Calculated properties

Crystal & Symmetry & Case & Method & Remark & Result \\
\hline
MgAs2Te4 & R-3m & - & hybrid DFT (HSE06) & - & theoretical minimum direct band gap 1.12 eV; theoretical band-gap energy (incl. SOC) 0.91 eV; theoretical E$_{g}$^dir (with SOC) 0.93 eV \\
Ta5Mo4Co & P4/mmm & (001) surface & DFT (r2SCAN) & - & workfunction 4.3 eV \\
largely disordered AgMg on amorphous HfO2 with 7 O/nm² between them & - & - & DFT (r2SCAN) & a learned potential made the glass; this method failed its lab check & effective work function 3.868 eV \\
SrPb2GeTe4 & P2/m & - & hybrid DFT (HSE06) & - & theoretical minimum direct band gap 1.23 eV; theoretical band-gap energy (incl. SOC) 0.34 eV; theoretical E$_{g}$^dir (with SOC) 0.58 eV \\
Li$_{5}$MgHf$_{18}$N$_{24}$ & P$\bar{3}$m1 & wavelength: 633, thickness: 10 & DFT-PBEsol & - & CIELAB a* -11; b* -20; C* 23; solar absorptance α$_{s}$ (flat surface) 47 %; luminous transmittance in daylight (10 nm film) 85 %; width of the photon-energy interval showing hyperbolic behaviour 0.00 eV \\
(10$\bar{1}$4)-oriented ordered Zr$_{0.5}$Ti$_{0.5}$N surface & R$\bar{3}$m & terminated by ZrTiN$_{2}$ over ZrTiN$_{2}$ & DFT (r2SCAN) & - & vertical relaxation of surface nitrogen (negative towards the centre of the slab) 0.04 angstrom; vertical relaxation of surface zirconium (negative towards the centre of the slab) -0.06 angstrom; vertical relaxation of surface titanium (negative towards the centre of the slab) -0.17 angstrom \\
CrTa$_{4}$NbC$_{6}$ & P2/m & - & r2SCAN+rVV10 & - & density of electronic states g(E) within roughly 0.4 eV on either side of the Fermi level 0.298 states/eV per atom; spin polarisation of the electronic states near the Fermi level 2.26 %; highest spin moment of any atom 2.348 μ_B \\
ordered In$_{0.25}$Al$_{0.75}$P & P$\bar{4}$3m & - & DFT (r2SCAN) & - & largest component of the Pockels tensor 1.39 pm/V; maximum n³r 30.7 pm/V; maximum electro-optic figure of merit n³r/ε (ε along the field) 3.00 pm/V; refraction index 2.801 \\
Sc$_{2}$Zn$_{16}$Al & R3m & - & DFT (r2SCAN) & - & small-sphere absorption in water over the 400–700 nm range 8.2 μm²/μm³; small-sphere absorption in water over the 700–1350 nm range 3.9 μm²/μm³ \\
VO & R-3m & - & DFT-PBEsol & - & lowest q = 0 optical phonon frequency ν$_{opt}$ (minus sign if imaginary) 263.6 cm^-1 \\
SrPd4In6 & I-42m & (100) surface, 10.5 Å film & hybrid DFT (HSE06) & - & density of electronic states g(E) within roughly 0.2 eV on either side of the Fermi level 0.476 states/eV per atom \\
CoTiBP glass (atomic ratio Co:Ti:B:P = 67:10:5:18) & - & - & DFT (r2SCAN) & a learned potential made the glass & c$_{v}$ (harmonic, 500 K) 0.473 J/(g K); c$_{v}$ (harmonic, 600 K) 0.479 J/(g K) \\
Li$_{4}$MnIrO$_{6}$ & C2 & - & r2SCAN+U & - & theoretical minimum direct band gap 0.32 eV \\
Ca$_{2}$CoAuN & P4/mmm & - & DFT (r2SCAN) & - & bare Drude plasma energy 3.77 eV; minimum unscreened plasma energy over polarizations 3.52 eV; lowest-energy plasmon 6.68 eV; localized surface plasmon resonance quality factor −ε$_{1}$/ε$_{2}$ at 633 nm 0.01; opaque-surface solar absorptance α$_{sol}$ 50 %; light transmittance τ$_{v}$ of a 10 nm layer 39 % \\
V$_{2}$O$_{5}$ & C2/m & O 1s level, reference: IrO2, in space group 136 & DFT (r2SCAN) & - & binding energy with respect to the top of the valence band 528.02 eV; core-level shift (CLS) -1.98 eV; initial-state core-level shift -2.90 eV; core-hole screening contribution to the binding energy shift 0.92 eV \\
Cr$_{2}$ZrO$_{8}$ & P$\bar{3}$m1 & p-type carriers & r2SCAN + SOC & - & maximum power factor divided by relaxation time at 300 K 27 ×10¹⁰ W/(m K² s); maximum power factor divided by relaxation time at 600 K 34 ×10¹⁰ W/(m K² s); maximum power factor divided by relaxation time at 900 K 34 ×10¹⁰ W/(m K² s) \\